Calculated properties

Task: estimate the DFT (LDA) result for the tin rhenium molybdenum sulfide Sn2ReMoS8 (P3m1).
Answer: calculated band gap 0.00 eV

Task: estimate the r²SCAN+U result for the manganese chromium oxide MnCrO4 (P21/c).
Answer: mean Bader basin volume (Mn) 9.7 Å³, mean Bader basin volume (Cr) 7.2 Å³ and mean Bader basin volume (O) 14.6 Å³